{"formula": "Ag1 Ge1 P3 Si1", "sg": "Cm, monoclinic", "case": "electrons", "xc": "HSE06+SOC", "Seebeck coefficient at 600 K (doping 1e+18 per cm³) [μV/K]": -180, "Seebeck coefficient at 600 K (doping 1e+19 per cm³) [μV/K]": -344, "Seebeck coefficient at 600 K (doping 1e+20 per cm³) [μV/K]": -205, "Seebeck coefficient at 600 K (doping 1e+21 per cm³) [μV/K]": -85}
{"formula": "Nd2Pt2O7", "sg": "Fd-3m", "case": "holes", "xc": "r2SCAN+SOC", "remark": "The undoped crystal's own electrons and holes change the coefficient by 10 μV/K or more up to 10¹⁸ per cm³ at 900 K, and the second set's often at heavier doping and lower temperature too. Those values hang on the gap, and on giving electrons and holes the same relaxation time. r2SCAN usually makes a gap too narrow. In the DFT code and without spin-orbit coupling, HSE06 gives these bands a gap of 2.67 eV; The holes are so heavy that they may hop rather than move in bands, which the calculation assumes", "Seebeck coefficient at 600 K (doping 1e+18 per cm³) [μV/K]": 837, "Seebeck coefficient at 600 K (doping 1e+19 per cm³) [μV/K]": 639, "Seebeck coefficient at 600 K (doping 1e+20 per cm³) [μV/K]": 440, "Seebeck coefficient at 600 K (doping 1e+21 per cm³) [μV/K]": 242}
{"formula": "Ba2YInS5", "sg": "Cmc21", "case": "electrons", "xc": "r2SCAN+SOC", "Seebeck coefficient at 600 K (doping 1e+18 per cm³) [μV/K]": -471, "Seebeck coefficient at 600 K (doping 1e+19 per cm³) [μV/K]": -278, "Seebeck coefficient at 600 K (doping 1e+20 per cm³) [μV/K]": -126}
{"formula": "DyOF", "sg": "R-3m", "case": "holes", "xc": "r2SCAN+SOC", "Seebeck coefficient at 600 K (doping 1e+18 per cm³) [μV/K]": 780, "Seebeck coefficient at 600 K (doping 1e+19 per cm³) [μV/K]": 581, "Seebeck coefficient at 600 K (doping 1e+20 per cm³) [μV/K]": 383, "Seebeck coefficient at 600 K (doping 1e+21 per cm³) [μV/K]": 185}
{"formula": "O2 Pr2 Te1", "sg": "I4/mmm, tetragonal", "case": "electrons", "xc": "hybrid DFT (HSE06)", "Seebeck coefficient at 600 K (doping 1e+18 per cm³) [μV/K]": -760, "Seebeck coefficient at 600 K (doping 1e+19 per cm³) [μV/K]": -561, "Seebeck coefficient at 600 K (doping 1e+20 per cm³) [μV/K]": -362, "Seebeck coefficient at 600 K (doping 1e+21 per cm³) [μV/K]": -154}
{"formula": "PbMgF6", "sg": "R-3", "case": "electrons", "xc": "r2SCAN+SOC", "Seebeck coefficient at 600 K (doping 1e+18 per cm³) [μV/K]": -563, "Seebeck coefficient at 600 K (doping 1e+19 per cm³) [μV/K]": -366, "Seebeck coefficient at 600 K (doping 1e+20 per cm³) [μV/K]": -180, "Seebeck coefficient at 600 K (doping 1e+21 per cm³) [μV/K]": -54}
{"formula": "La2 Pd1 S3", "sg": "C2/c, monoclinic", "case": "holes", "xc": "HSE06+SOC", "Seebeck coefficient at 600 K (doping 1e+18 per cm³) [μV/K]": 648, "Seebeck coefficient at 600 K (doping 1e+19 per cm³) [μV/K]": 450, "Seebeck coefficient at 600 K (doping 1e+20 per cm³) [μV/K]": 254, "Seebeck coefficient at 600 K (doping 1e+21 per cm³) [μV/K]": 72}
{"formula": "Ba1 Sr5 Te6", "sg": "C2/m, monoclinic", "case": "holes", "xc": "r2SCAN+SOC", "Seebeck coefficient at 600 K (doping 1e+18 per cm³) [μV/K]": 563, "Seebeck coefficient at 600 K (doping 1e+19 per cm³) [μV/K]": 366, "Seebeck coefficient at 600 K (doping 1e+20 per cm³) [μV/K]": 181, "Seebeck coefficient at 600 K (doping 1e+21 per cm³) [μV/K]": 59}